compound & symmetry & theory & ΔE_f [eV per atom] \\
\hline
KNaZnS2 & C2/c, #15 & r2SCAN+rVV10 & -1.20 \\